[r²SCAN+U] MgMnO12V4 in C2: elastic constant (C11) = 74.1 GPa, elastic constant (C12) = 28.4 GPa, elastic constant (C13) = 49.3 GPa, elastic constant (C22) = 48.6 GPa, elastic constant (C23) = 34.1 GPa, elastic constant (C33) = 101 GPa
[DFT (r2SCAN)] C2NO2Sc6 in C2/m: elastic constant (C46) = -13.9 GPa
[DFT (r2SCAN)] Hf2PSc in Cmcm: elastic constant (C44) = 56.2 GPa, elastic constant (C55) = 106 GPa, elastic constant (C66) = 65.5 GPa
[DFT (r2SCAN)] AlS3Y4 in Cmmm: elastic constant (C44) = 33.7 GPa, elastic constant (C55) = 86.8 GPa, elastic constant (C66) = 37.3 GPa
[DFT (r2SCAN)] C3Cs2O9Sr2 in I2_13: elastic constant (C11) = 83.3 GPa, elastic constant (C12) = 23.3 GPa, elastic constant (C44) = 11.6 GPa
[DFT (r2SCAN)] Sr2ZnPN in P21/m: elastic constant (C11) = 103 GPa, elastic constant (C12) = 34.1 GPa, elastic constant (C13) = 38.1 GPa, elastic constant (C22) = 148 GPa, elastic constant (C23) = 26.8 GPa, elastic constant (C33) = 98.5 GPa
[DFT (r2SCAN)] Cs2GeO13P4 in P-1: elastic constant (C44) = 8.8 GPa, elastic constant (C55) = 22.6 GPa, elastic constant (C66) = 29.1 GPa, elastic constant (C14) = 4.9 GPa, elastic constant (C15) = -9.4 GPa, elastic constant (C16) = -12.8 GPa
[DFT (r2SCAN)] Ta4NiB in P4/mcc: elastic constant (C11) = 407 GPa, elastic constant (C12) = 175 GPa, elastic constant (C13) = 148 GPa, elastic constant (C33) = 435 GPa, elastic constant (C44) = 150 GPa, elastic constant (C66) = 141 GPa
[DFT (r2SCAN)] TlB3O5 in C2/c: elastic constant (C46) = -46.6 GPa
[DFT (r2SCAN)] Al3Ru4W in I4/mmm: elastic constant (C11) = 440 GPa, elastic constant (C12) = 160 GPa, elastic constant (C13) = 158 GPa, elastic constant (C33) = 435 GPa, elastic constant (C44) = 130 GPa, elastic constant (C66) = 148 GPa
[r²SCAN+rVV10] BiSe3Y in R3m: elastic constant (C11) = 85.4 GPa, elastic constant (C12) = 24.3 GPa, elastic constant (C13) = 16.7 GPa, elastic constant (C33) = 43.4 GPa, elastic constant (C44) = 14.9 GPa, elastic constant (C14) = -6.2 GPa
[DFT (r2SCAN)] BaGa2Sn2 in I4/mmm: elastic constant (C11) = 67.4 GPa, elastic constant (C12) = 52.6 GPa, elastic constant (C13) = 25.2 GPa, elastic constant (C33) = 88.6 GPa, elastic constant (C44) = 32.2 GPa, elastic constant (C66) = 12.9 GPa